orthorhombic KTaB2O6 (space group Pmc2_1); r²SCAN; heat of formation -2.77 eV per atom